Fe3Pd4 (C2/m) was studied in r2SCAN meta-GGA, where its magnetic moment per formula unit equals 10.6 μB.